DFT results

According to r2SCAN meta-GGA, Ca₂CdO₆W in R3 has a cell volume (hexagonal axes) of 393.6 Å³, a number of atoms in the cell of 30 and a volume per atom of 13.12 Å³.
According to SevenNet-0 (machine-learned potential), WP2 in Cmc21 has a conventional cell volume (Z = 4) of 179.9 Å³.
According to r2SCAN meta-GGA, Cu₉Li₂Ni in P3̄m1 has a unit cell volume of 136.4 Å³ and a number of atoms in the cell of 12.
According to HSE06 hybrid DFT, CGe₃HfNbSi₂ in Cm has a unit cell volume of 269.7 Å³ and a number of atoms in the cell of 16.
According to r2SCAN+rVV10, BrCu₂I₅Te in P1 has a unit cell volume of 304.1 Å³, a number of formula units Z of 1 and a volume per atom of 33.79 Å³.
At the PET-OMat-S (machine-learned potential) level, Se₄SnZr in I4̄ (remark: doubtful: it relaxed to a cell whose proportions differ from the given one's by over 8%) shows a unit-cell volume (Z = 2) of 417.8 Å³.
According to r2SCAN+D3(BJ), NbSe₂ in R3̄m has a unit cell volume (hexagonal axes, Z = 6) of 398.6 Å³.
According to DFT (PBEsol), H₆IrK₂Rb in Fm3̄m has a cell volume (Z = 4) of 601.3 Å³.
According to PET-MAD-S 1.6 (machine-learned potential), ordered In₀.₂₅Ga₀.₂₅Al₀.₅N in Pm has a unit cell volume (8 atoms) of 94.59 Å³.
According to EAM (force field), Pd2Ag7 in P-31m has a volume of the unit cell (9 atoms) of 148.1 Å³ and a volume per atom of 16.46 Å³.
At the r2SCAN meta-GGA level, Ag₂AlMnS₄ in C2 shows a unit cell volume (Z = 2) of 343.6 Å³.
At the PET-MAD-S 1.6 (machine-learned potential) level, ZrTaSn2S8 in C2/m shows a unit cell volume of 567.7 Å³ and a number of formula units Z of 2.
At the r2SCAN meta-GGA level, EuPt₂Si₂ in P4/nmm shows a unit-cell volume of 178.0 Å³, a number of atoms in the cell of 10 and a volume per atom of 17.80 Å³.
At the r2SCAN+rVV10 level, FeS6F2 in P-1 shows a unit cell volume of 166.4 Å³ and a number of atoms in the cell of 9.
At the MS2 level, tetragonal perovskite O₃PbTi shows a volume of the unit cell of 61.60 Å³, a number of atoms in the cell of 5 and a volume per atom of 12.32 Å³.
According to r2SCAN meta-GGA, C₂Mn₄SnZn in P6̄m2 has a cell volume V (Z = 1) of 99.92 Å³ and a volume per atom of 12.49 Å³.